Computed values

Formula  Symmetry  System  Theory  Remark  Result
CoGe2  C2/m  -  r2SCAN meta-GGA  -  ε″ (interband, 0.5 eV) 33; ε″ (interband, 0.75 eV) 24; ε″ (interband, 1 eV) 21; ε″ (interband, 1.25 eV) 19; ε″ (interband, 1.5 eV) 21; ε″ (interband, 2 eV) 25
cubic Co6PdSc12  Im-3  -  r2SCAN meta-GGA  -  net magnetization 0.02 Bohr magnetons per atom
triclinic I10OsY6  P-1  (001) surface plane, terminated by I over I and I  r2SCAN+rVV10  -  tensile surface stress τ averaged over in-plane directions 0.0 N/m
orthorhombic In2LaY3  Pmc21  -  r2SCAN meta-GGA  -  logarithmic volume derivative of the magnetic moment 0.15; K 50.0 GPa
rhombohedral GaO2V  R-3m  -  DFT (PBEsol)  without LO-TO splitting  maximum zone-center phonon frequency (no LO-TO splitting) 608 cm⁻¹
tri-α-PbO2-type zinc tantalate  -  Li_Zn center, under the most favorable growth conditions for the defect  r2SCAN with HSE06 band edges  further charges may be stable  formation energy with the Fermi level at midgap 0.32 eV
monoclinic Au2Ba7N2  C2/m  -  r2SCAN meta-GGA  -  density of states at the Fermi level with spin-orbit coupling 0.67 per eV per atom
monoclinic Na2O6RuTa  P21/c  -  r2SCAN meta-GGA  -  net magnetization 0.00 Bohr magnetons per atom
tetragonal AuLa2Pt2  P4/mbm  -  r2SCAN meta-GGA  -  N(EF) 0.68 per eV per atom
tavorite-type lithium vanadium fluorophosphate  -  -  r2SCAN+U  -  specific isochoric heat capacity cv at T = 298 K 0.792 J/g·K
Hg3Te2Br2  I213  -  r2SCAN+rVV10  -  average volume of mercury atoms by Bader partitioning 25.9 Å3; average volume of tellurium atoms by Bader partitioning 36.6 Å3; average volume of bromine atoms by Bader partitioning 34.3 Å3
SrIn2P2 (0001) on Ge (111)  -  -  r2SCAN+rVV10 with HSE06 band edges  -  valence band offset (SrIn2P2 relative to Ge) -0.291 eV; conduction band offset (SrIn2P2 relative to Ge) 0.0410 eV
orthorhombic Cr2Ge5Ti4  Ibam  -  r2SCAN meta-GGA  -  bulk elastic modulus 120 GPa
K4(H2P2O7)2·H2O  C2/c  interstitial H, in the growth that favours it most  r2SCAN with HSE06 band edges  -  formation energy in the +1 charge state with the Fermi level at the valence band maximum -2.31 eV; formation energy in the -1 charge state with the Fermi level at the valence band maximum 5.99 eV
monoclinic Ca2O8P2Zn  C2/m  -  an optimally tuned hybrid with spin-orbit coupling  -  calculated energy band gap 7.62 eV
tetragonal B2Co5Ti2Zn  P4/mbm  -  r2SCAN meta-GGA  -  magnitude of the Zn quadrupole coupling constant 3.48 MHz; position of the highest-frequency peak in the zinc NQR spectrum 1.04 MHz; Vzz(B) -0.28 ×10²¹ V/m²; electric field gradient asymmetry η at the boron nucleus 0.60; magnitude of the B quadrupole coupling constant 0.270 MHz; position of the highest-frequency peak in the boron NQR spectrum 0.143 MHz
orthorhombic strontium metaborate  Pbcn  -  r2SCAN meta-GGA  -  per-axis rms displacement of Sr atoms from equilibrium at 0 K 0.040 Å; per-axis rms displacement of B atoms from equilibrium at 0 K 0.056 Å; per-axis rms displacement of O atoms from equilibrium at 0 K 0.063 Å
monoclinic Ga4In2La3  C2/m  -  r2SCAN meta-GGA  -  N(EF) 0.43 per eV per atom
tetragonal Al2BaGe2  I4/mmm  -  r2SCAN meta-GGA  -  unscreened Drude plasma energy 6.30 eV; lowest of the three principal unscreened plasma energies 1.86 eV; lowest bulk plasmon energy 12.60 eV; absorptance averaged over the solar spectrum in the opaque limit 38 %; visible transmittance T_vis at a film thickness of 10 nm 23 %; hyperbolic bandwidth 0.90 eV
orthorhombic Mn2Se2Te  Immm  -  r2SCAN meta-GGA  -  Se 4p orbital occupancy per atom 4.7; band center ε_4p − EF of occupied Se states -3.15 eV
rhombohedral AuNi2PtSc4  R-3m  -  r2SCAN meta-GGA  -  ρλ figure of merit along the worst transport axis 12.2 ×10⁻¹⁶ Ω m²
Ce5ThP6  C2/m  -  r2SCAN meta-GGA  -  μ0M 0.18 T; spin polarization at EF 64 %
tetragonal zinc titanium nitride  I-42d  strained +1.12% in shear between [001] and [100]  r2SCAN meta-GGA  -  lowest optical phonon frequency at Γ (imaginary shown as negative) 158.1 cm⁻¹; direction-averaged optical dielectric constant 7.405; directionally averaged long-wavelength refractive index 2.721
tetragonal AcPSe  I4mm  -  r2SCAN+rVV10  -  Vzz(P) -12.7 ×10²¹ V/m²; electric field gradient asymmetry η at the phosphorus nucleus 0.59
tetragonal BiSbTi4  I4mm  -  r2SCAN meta-GGA  -  Sb 5s orbital occupancy per atom 1.5; band center ε_5s − EF of occupied Sb states -10.43 eV; Sb 5p orbital occupancy per atom 3.9; band center ε_5p − EF of occupied Sb states -3.77 eV
orthorhombic Ge2IrRhZr2  Pmc21  -  r2SCAN meta-GGA  -  Fermi-level DOS projected onto Zr 4d orbitals (per eV per Zr atom) 0.87; Fermi-level DOS projected onto Rh 4d orbitals (per eV per Rh atom) 0.61; Fermi-level DOS projected onto Ir 5d orbitals (per eV per Ir atom) 0.59; Fermi-level DOS projected onto Ge 4s orbitals (per eV per Ge atom) 0.013; Fermi-level DOS projected onto Ge 4p orbitals (per eV per Ge atom) 0.23
TiO(IO3)2  Cmc21  at 300 K  r2SCAN+rVV10  -  heat-carrier mean free path (median) 15 nm; median speed of heat-carrying phonons 2.5 km s⁻¹; τ_median of heat-conducting phonons 6.1 ps
orthorhombic indium vanadate  Cmcm  In vacancy hopping, ion charge: 3, path: the easiest  r2SCAN on a learned potential's paths  -  E_mig 1.94 eV
cubic Co2GeMn  Fm-3m  elements: metals  r2SCAN meta-GGA  -  lowest antisite pair formation energy 1.04 eV
rhombohedral BrSrTeTl  R3m  -  r2SCAN+SOC  -  valence-band spin splitting Δv 65 meV; spin-splitting parameter α of the valence band 0.66 eV Å; conduction band spin-splitting energy 0.00 meV; coefficient α of the linear-in-k spin splitting in the conduction band 0.17 eV Å
monoclinic Ca4Se5Sr  C2/m  conduction-band electrons  r2SCAN+SOC  -  absolute Seebeck coefficient S(T = 600 K) at doping level N = 1e+18 cm⁻³ -585 uV/K; absolute Seebeck coefficient S(T = 600 K) at doping level N = 1e+19 cm⁻³ -388 uV/K; absolute Seebeck coefficient S(T = 600 K) at doping level N = 1e+20 cm⁻³ -199 uV/K; absolute Seebeck coefficient S(T = 600 K) at doping level N = 1e+21 cm⁻³ -59 uV/K
orthorhombic AsBePSi  I212121  p-type conduction  HSE06+SOC  -  largest ratio of power factor to scattering time at 300 K with a thermopower of at least 100 μV/K in magnitude 10 ×10¹⁰ W/(m K² s)